Simulation summary

At the DD-RSH-CAM with spin-orbit coupling level, cubic cesium cadmium bromide shows a calculated DD-RSH-CAM direct–fundamental gap difference E<sub>g</sub>,dir − E<sub>g</sub> of 0.35 eV. At the DD-RSH-CAM level, triclinic magnesium pyrovanadate shows a calculated DD-RSH-CAM direct–fundamental gap difference E<sub>g</sub>,dir − E<sub>g</sub> of 0.06 eV. At the DD-RSH-CAM with spin-orbit coupling level, Ca3Ga2P4 in C2/c shows a calculated DD-RSH-CAM direct–fundamental gap difference E<sub>g</sub>,dir − E<sub>g</sub> of 0.09 eV. According to DD-RSH-CAM with spin-orbit coupling, α-bismuth oxide in No. 14 has a calculated DD-RSH-CAM direct–fundamental gap difference E<sub>g</sub>,dir − E<sub>g</sub> of 0.18 eV.